Al3Co2Mn (No. 164) / r²SCAN / ferromagnetic stabilization energy relative to the lowest competing magnetic order: 9 meV per magnetic atom
Co6RhPt (Fm-3m) / r²SCAN / ferromagnetic stabilization energy relative to the lowest competing magnetic order: 156 meV per magnetic atom